CdHg3Se2STe [Cm] was studied in vdW-DF3-opt1, where its unit cell volume equals 475.0 Å³ and its number of formula units Z equals 2.
InHgB2C2 [P-3m1] was studied in rVV10, where its unit cell volume equals 79.65 Å³ and its number of atoms in the cell equals 6.
Within DFT-r2SCAN, Ca3Sc8In3S16 [R-3m] is found to have a cell volume V (hexagonal axes) of 2030 Å³, a number of atoms in the cell of 90 and a volume per atom of 22.56 Å³.
W2Pd12InGa [I4/mmm] was studied in DFT-r2SCAN, where its unit-cell volume equals 484.9 Å³ and its number of formula units Z equals 2.
copper chromium disulfide [R3m] was studied in DFT-PBEsol, where its cell volume V (hexagonal axes) equals 188.2 Å³ and its number of formula units Z equals 3.
Within DFT-r2SCAN, Ba4Ge15Si8 [Pm-3n] is found to have a volume of the conventional unit cell (Z = 2) of 1246 Å³.
ZnAu3GaSe4 [P2_1] was studied in r2SCAN+rVV10, where its unit-cell volume equals 862.9 Å³ and its number of formula units Z equals 4.
InAlS3 [Cc] was studied in DFT-PBEsol, where its unit cell volume (Z = 4) equals 474.8 Å³.
Ca2ZrSnO6 [Amm2] was studied in SevenNet-l3i5 (machine-learned potential), where its unit-cell volume equals 284.6 Å³ and its number of atoms in the cell equals 20.
FeSn4 [Cmme] was studied in DFT-r2SCAN, where its unit cell volume (20 atoms) equals 500.6 Å³.
Within EAM (force field), Co2AgCu [P-6m2] is found to have a unit-cell volume (Z = 1) of 52.08 Å³ and a volume per atom of 13.02 Å³.
ScAlGaN3 [C2/c] was studied in PET-OMAD-S (machine-learned potential), where its volume of the unit cell equals 233.0 Å³ and its number of formula units Z equals 4.
Within DFT-PBE, CaAgP [P-62m] is found to have a volume of the unit cell (Z = 3) of 181.7 Å³.
copper antimony diselenide [R-3m] was studied in SevenNet-0 (machine-learned potential), where its conventional cell volume (hexagonal axes, Z = 3) equals 261.1 Å³.
Within r2SCAN+D3(BJ), C30H36Br2N2S4 [P-1] is found to have a unit cell volume of 779.3 Å³ and a number of formula units Z of 1.
Within r2SCAN+D4, SiTeSe [P2_1/c] is found to have a cell volume V (Z = 4) of 374.3 Å³.
Ca2TiF6 [P-3m1] was studied in DFT-r2SCAN, where its unit cell volume equals 228.2 Å³ and its number of formula units Z equals 2.
chromium antimony trisulfide [P3m1] was studied in rev-vdW-DF2, where its unit cell volume (Z = 1) equals 112.6 Å³ and its volume per atom equals 22.53 Å³.
Within MACE-MPA-0 (machine-learned potential), MgHg3RhNi [C2/m] is found to have a cell volume (Z = 2) of 250.7 Å³.
Within DFT-PBEsol, rocksalt ytterbium(II) sulfide [Fm-3m] is found to have a volume of the conventional unit cell (8 atoms) of 163.3 Å³.
Cs2PtBr4Cl2 [I4/mmm] was studied in r2SCAN+rVV10, where its volume of the conventional unit cell (18 atoms) equals 571.0 Å³.
Cd7S3Te4 [R3m] was studied in DFT-r2SCAN, where its unit cell volume (hexagonal axes) equals 1295 Å³ and its number of formula units Z equals 3.
Within DFT-PBEsol, diamond cubic Si [Fd-3m] is found to have a volume of the unit cell (8 atoms) of 160.6 Å³ and a volume per atom of 20.07 Å³.
Ga3TeSe2 [Cm] was studied in PBE+D3(BJ), where its volume of the conventional unit cell equals 633.7 Å³, its number of formula units Z equals 4 and its volume per atom equals 26.40 Å³.